Calculated properties

Within DFT (r2SCAN), hexagonal GdRhSnH2 (space group #194) is found to have a density of 8.69 g/cm³, a cohesive energy of 4.12 eV/atom and a states at Fermi level of 0.40 per eV per atom. In2NP (space group P-4m2) was studied in DFT-PBEsol, where its elastic constant C44 equals 43.93 GPa, its Poisson's ratio (Hill average) equals 0.328, its Vickers hardness (empirical estimate) equals 5.360 GPa, its longitudinal speed of sound in a polycrystal equals 4.933 km/s, its transverse speed of sound in a polycrystal equals 2.497 km/s and its elastic Debye temperature equals 306.9 K. rhombohedral calcium subnitride (space group #166) (-0.75% biaxial strain in the (0001) plane) was studied in revPBE (remark: without LO-TO splitting), where its highest zone-center phonon equals 403 cm⁻¹. orthorhombic Cs2Au3 (space group #71) was studied in r2SCAN+rVV10, for the best-conducting or the mean polarisation, where its energy of the lowest plasmon for the best-conducting or the mean polarisation equals 14.24 eV.